With PBEsol, we obtain for CdAl4As4S (R3m) a lowest zone-center optical phonon frequency (negative if imaginary) of 39.76 1/cm, an ε∞ (isotropic average) of 8.888 and a mean long-wavelength refractive index of 2.981.
Calculations on FeB-type ZrGe with PBEsol yield a lowest zone-center optical phonon frequency (negative if imaginary) of 105.0 1/cm.
With SevenNet-l3i5 (machine-learned potential), we obtain for Co2RhNi3Zn6 (Immm) a lowest zone-center optical phonon frequency (negative if imaginary) of 51.77 1/cm.
Calculations on BaPdZn2Ga (Imm2) (at 2 GPa) with PBEsol yield a lowest zone-center optical phonon frequency (negative if imaginary) of 35.45 1/cm.
Calculations on ZnO (P3m1) (under biaxial strain of +1.2% in the (0001) plane) with r²SCAN yield a lowest zone-center optical phonon frequency (negative if imaginary) of 58.28 1/cm.
With N12-SX, we obtain for Be2ZnHgS4 (P-42m) a lowest zone-center optical phonon frequency (negative if imaginary) of 67.26 1/cm.
With HSE06, we obtain for Zn5GaSn (P4/mmm) a lowest zone-center optical phonon frequency (negative if imaginary) of 35.68 1/cm.
With MACE-MPA-0+D3(BJ) (machine-learned potential), we obtain for double perovskite La2ZnPtO6 a lowest zone-center optical phonon frequency (negative if imaginary) of 70.10 1/cm.
Calculations on ZrTi2Al2 (P4/mbm) with MACE-MPA-0 (machine-learned potential) yield a lowest zone-center optical phonon frequency (negative if imaginary) of 81.71 1/cm.
With vdW-DF3-opt2, we obtain for MgAg2Te2 (P-3m1) a lowest zone-center optical phonon frequency (negative if imaginary) of 63.06 1/cm.
Calculations on rhombohedral InSe (ε_[1-100] = -2%, uniaxial) with HSE06+D3 yield a lowest zone-center optical phonon frequency (negative if imaginary) of 39.72 1/cm.
Calculations on Mg2Zn3S3Te2 (R3m) (ε_[1-100] = +1%, uniaxial) with PBEsol yield a lowest zone-center optical phonon frequency (negative if imaginary) of 27.18 1/cm.
Calculations on CsAcSe2 (P6_3/mmc) with r²SCAN yield a lowest zone-center optical phonon frequency (negative if imaginary) of 25.42 1/cm, an ε∞ (isotropic average) of 4.465, a mean long-wavelength refractive index of 2.113 and a birefringence (ne − no) of -0.154.
Calculations on SrBi2S6 (P-31m) (ε_[1-100] = +1%, uniaxial) with r²SCAN yield a lowest zone-center optical phonon frequency (negative if imaginary) of 30.63 1/cm.
Calculations on AcSBr (P4/nmm) (ε_[001] = +2.4%, uniaxial) with r²SCAN yield a lowest zone-center optical phonon frequency (negative if imaginary) of 54.44 1/cm, an ε∞ (isotropic average) of 4.377, a mean long-wavelength refractive index of 2.092 and a birefringence (ne − no) of -0.076.
Calculations on K2Li2TiSe4 (C222) (at the lattice parameters of K2Li2TiTe4) with PBEsol yield a lowest zone-center optical phonon frequency (negative if imaginary) of -25.86 1/cm, an ε∞ (isotropic average) of 3.800 and a mean long-wavelength refractive index of 1.949.